crystal; space group; case; functional; result
perovskite CrYO3(0 0 1) surface; -; outermost layer 2 O, subsurface O; r2SCAN+U; calculated energy gap at the surface 2.32 eV
TlNaCl2; R-3m, no. 166; wavelength: 193, thickness: 2000, diameter: 80, bias: 5, gap: HSE06, bands: semilocal; a photodiode's simulation (drift-diffusion, with HSE06's gap and AMSET on r2SCAN's bands); "photodiode 3 dB bandwidth 0.60 GHz; quantum efficiency at a wavelength of 193 nm 100 %; bandwidth-efficiency product 0.60 GHz; saturation photocurrent density 47.8 A/cm²"